First-principles data

Crystal & Space group & Case & Theory & Remark & Result \\
\hline
baddeleyite-type HfO2 & - & defect pair of a F-on-O substitution and a Ba-on-Hf substitution & r²SCAN & the host may rearrange around Ba_Hf–F_O(+1) & metastable (+/0) charge transition level above the VBM 0.52 eV \\
α-Al2O3 & R-3c & F on O's site next to Ge on Al's site & HSE06 & some electrons of F_O–Ge_Al(-3) may be the host's own & metastable (2-/3-) charge transition level above the VBM 7.33 eV; metastable (2-/3-) charge transition level below the CBM 0.78 eV \\
alpha-GaN & - & defect pair of the F interstitial and a Sc-on-Ga substitution & r²SCAN & Sc_Ga–F_i(+1) can rearrange into a lower defect; Sc_Ga–F_i can rearrange into a lower defect; the host may rearrange around Sc_Ga–F_i(+1) & metastable (+/0) charge transition level above the VBM -0.07 eV \\